Simulation summary

| compound | space group | case | method | surface formation energy [J/m2] |
|---|---|---|---|---|
| Ni2Be6Si(114) surface | I41/amd, No. 141 | nonmagnetic calculation | r²SCAN | 2.2 |